Sr16Hf7VO32 in P2/m | PBE0 | unit cell volume (Z = 1): 838.9 Å³
AlMn<sub>3</sub>Ti<sub>4</sub> in P4/mmm, tetragonal | r2SCAN | unit cell volume: 113.8 Å³ | number of atoms in the cell: 8
half-Heusler BiPtY | SevenNet-0 (machine-learned potential) | volume of the conventional unit cell (Z = 4): 307.7 Å³ | volume per atom: 25.64 Å³
PbSr<sub>3</sub>I<sub>4</sub>F<sub>4</sub> in P4mm, tetragonal | HSE06+D3 | unit-cell volume: 302.0 Å³ | number of formula units Z: 1 | volume per atom: 25.17 Å³